Calculated properties

Q: What does r2SCAN meta-GGA give for Si1 Ta1 Zr1 (No. 139)?
A: The total magnetic moment per formula unit is 0.00 μB.

Task: estimate the r2SCAN meta-GGA result for La1 O6 Ru1 Sr1 Zn1 (No. 216).
Answer: total magnetic moment per formula unit 0.00 μB